Computed values

Rh5ZnB2 (space group Immm, no. 71) was studied in DFT-r2SCAN, where its stiffness coefficient c11 equals 300 GPa, its stiffness coefficient c12 equals 154 GPa, its stiffness coefficient c13 equals 200 GPa, its stiffness coefficient c22 equals 406 GPa, its stiffness coefficient c23 equals 177 GPa and its stiffness coefficient c33 equals 306 GPa.
Within DFT-r2SCAN, Li2BaP2O7 (space group C2/c, no. 15) is found to have a stiffness coefficient c11 of 92.6 GPa, a stiffness coefficient c12 of 34.9 GPa, a stiffness coefficient c13 of 43.4 GPa, a stiffness coefficient c22 of 110 GPa, a stiffness coefficient c23 of 41.3 GPa and a stiffness coefficient c33 of 118 GPa.
monoclinic As2Se3 (space group P21/c) was studied in r²SCAN+rVV10, where its stiffness coefficient c44 equals 12.4 GPa, its stiffness coefficient c55 equals 28.4 GPa, its stiffness coefficient c66 equals 5.0 GPa, its stiffness coefficient c15 equals -1.0 GPa, its stiffness coefficient c25 equals 1.7 GPa and its stiffness coefficient c35 equals -1.2 GPa.
Pb3TiO5 (space group P21) was studied in DFT-r2SCAN, where its stiffness coefficient c46 equals 0.9 GPa.
PtAg4Au3 (space group C2/m, no. 12) was studied in DFT-r2SCAN, where its stiffness coefficient c11 equals 199 GPa, its stiffness coefficient c12 equals 111 GPa, its stiffness coefficient c13 equals 102 GPa, its stiffness coefficient c22 equals 164 GPa, its stiffness coefficient c23 equals 138 GPa and its stiffness coefficient c33 equals 185 GPa.
Within DFT-r2SCAN, SrRhSn2 (space group Cmcm, no. 63) is found to have a stiffness coefficient c44 of 31.1 GPa, a stiffness coefficient c55 of 19.8 GPa and a stiffness coefficient c66 of 18.4 GPa.
Within DFT-r2SCAN, Ti4Co5Ga (space group P4/mmm) is found to have a stiffness coefficient c11 of 276 GPa, a stiffness coefficient c12 of 109 GPa, a stiffness coefficient c13 of 108 GPa, a stiffness coefficient c33 of 279 GPa, a stiffness coefficient c44 of 96.5 GPa and a stiffness coefficient c66 of 102 GPa.
Within r²SCAN+rVV10, C14H8N2O4 (space group Pc, no. 7) is found to have a stiffness coefficient c11 of 20.7 GPa, a stiffness coefficient c12 of 6.4 GPa, a stiffness coefficient c13 of 15.8 GPa, a stiffness coefficient c22 of 18.7 GPa, a stiffness coefficient c23 of 6.5 GPa and a stiffness coefficient c33 of 28.5 GPa.
La4AlSn3 (space group Pmm2, no. 25) was studied in DFT-r2SCAN, where its stiffness coefficient c44 equals 27.1 GPa, its stiffness coefficient c55 equals 19.4 GPa and its stiffness coefficient c66 equals 61.1 GPa.
Na2CrF4 (space group P21/c, no. 14) was studied in r²SCAN+U, where its stiffness coefficient c11 equals 80.4 GPa, its stiffness coefficient c12 equals 40.0 GPa, its stiffness coefficient c13 equals 36.4 GPa, its stiffness coefficient c22 equals 72.1 GPa, its stiffness coefficient c23 equals 30.8 GPa and its stiffness coefficient c33 equals 101 GPa.
BaSr2In2As4 (space group C2/m, no. 12) was studied in r²SCAN+rVV10, where its stiffness coefficient c11 equals 82.0 GPa, its stiffness coefficient c12 equals 24.6 GPa, its stiffness coefficient c13 equals 13.3 GPa, its stiffness coefficient c22 equals 88.9 GPa, its stiffness coefficient c23 equals 25.7 GPa and its stiffness coefficient c33 equals 72.7 GPa.
Y4Ga3Si (space group Pmm2, no. 25) was studied in DFT-r2SCAN, where its stiffness coefficient c11 equals 143 GPa, its stiffness coefficient c12 equals 53.6 GPa, its stiffness coefficient c13 equals 34.3 GPa, its stiffness coefficient c22 equals 129 GPa, its stiffness coefficient c23 equals 44.3 GPa and its stiffness coefficient c33 equals 158 GPa.